xenotime ErO4P, manganese on the erbium site (Mn(Er)) by r2SCAN with HSE06 band edges => FWHM at 300 K of the luminescence from electron capture by a centre of charge 0 0.84 eV